Simulation summary

r2SCAN+U+rVV10 run on Cs2WBr2F4 (I4/mmm, tetragonal) finished: calculated band gap = 2.64 eV
r2SCAN+D3(BJ)-ATM run on Sc2AsTe (P6_3/mmc, hexagonal), (0001)-plane biaxial strain: -3% finished: calculated band gap = 0.00 eV
r2SCANh run on Ba3GaN3 (P6_3/m, hexagonal) finished: calculated band gap = 1.14 eV
r²SCAN run on Ba2TaPbO6 (P4/mmm, tetragonal) finished: calculated band gap = 0.00 eV
HSE06 run on PbSiO4 (P-42_1m, tetragonal) finished: calculated band gap = 1.67 eV
r²SCAN run on BaCa3Rh (P6_3/mmc, hexagonal) finished: calculated band gap = 0.00 eV
TASK run on CS2 (P42/mnm), at 1.5 GPa finished: calculated band gap = 3.23 eV
HSE06 run on SrSc3(BO3)4 (R32, rhombohedral) finished: calculated band gap = 0.00 eV
M05-2X run on SiGe (P3m1, trigonal) finished: calculated band gap = 2.62 eV; vs measured: Si0.5Ge0.5 (alloy, amorphous): optical gap = 1.45 eV (film, hydrogenated a-Si,Ge:H, about 50 at.% Ge, glow discharge, Tauc plot)
HSE06 run on Ti3Ni4As4 (I-42m, tetragonal) finished: calculated band gap = 1.11 eV
HSE06 run on RbFeSeS (C2/m, monoclinic) finished: calculated band gap = 2.16 eV
HSE06 run on In4NAs3 (Pmm2, orthorhombic), +1.5% equibiaxial strain in (001), other strain components zero finished: calculated band gap = 0.00 eV